Formula & Symmetry & Theory & Remark & Result \\
\hline
RbKNaBi & F$\bar{4}$3m, no. 216 & DFT-LDA & - & unit cell volume (16 atoms) 528.3 Å³; volume per atom 33.02 Å³ \\
Pb2Hg3ZnS6 & P3m1 & GGA-PBEsol & - & unit cell volume 324.0 Å³; number of atoms in the cell 12 \\
CuHgInS$_3$ & P1, no. 1 & SOGGA11 & - & unit cell volume 145.6 Å³; number of atoms in the cell 6; volume per atom 24.26 Å³ \\
K2NiF4-type Ca2GeO4 & I4/mmm & r2SCAN meta-GGA & - & unit cell volume (Z = 2) 163.0 Å³ \\
HfC$_2$ & P6/mmm, no. 191 & HSE06 hybrid DFT & - & unit cell volume (3 atoms) 28.50 Å³ \\
Ge$_7$Te$_2$I$_{10}$ & P$\bar{3}$m1, no. 164 & r2SCAN+rVV10 & - & unit cell volume 642.2 Å³; number of formula units Z 1 \\
Li$_2$MgSnSe$_4$ & Pmn2$_1$, no. 31 & r2SCAN+rVV10 & - & unit cell volume (16 atoms) 405.6 Å³ \\
FeSb (iron monoantimonide) & P6$_3$/mmc, no. 194 & DFT-LDA & doubtful & unit cell volume (Z = 2) 65.13 Å³ \\
Au2GeSe2Te & Imm2 & HSE06 hybrid DFT & - & unit cell volume 324.2 Å³; number of formula units Z 2 \\
CrMnO$_4$ & Cmmm, no. 65 & GGA-PBE & - & unit cell volume (Z = 2) 113.9 Å³; volume per atom 9.492 Å³ \\
Ba$_3$Sn$_2$O$_7$ & Cmmm, no. 65 & GGA-PBEsol & - & unit cell volume 373.3 Å³; number of atoms in the cell 24; volume per atom 15.55 Å³ \\
FePO$_4$ (ferric orthophosphate) & C222$_1$, no. 20 & r2SCAN meta-GGA & - & unit cell volume (24 atoms) 372.2 Å³ \\
Sc$_4$Ir$_3$ & R$\bar{3}$m, no. 166 & GGA-PBEsol & - & unit cell volume (hexagonal axes, Z = 3) 381.6 Å³ \\
Na2UF8 & I4/mmm & HSE06 hybrid DFT & - & unit cell volume (Z = 2) 329.9 Å³ \\
HfPtS$_4$ & P2/m, no. 10 & optB88-vdW & - & unit cell volume (Z = 1) 126.1 Å³; volume per atom 21.01 Å³ \\
P$_2$SSe$_2$ & C2/m, no. 12 & DFT-LDA & - & unit cell volume (20 atoms) 393.5 Å³ \\